Within vdW-DF-C09, ZnCu$_{2}$Ni in P4/mmm is found to have a unit cell volume (Z = 1) of 45.61 Å³.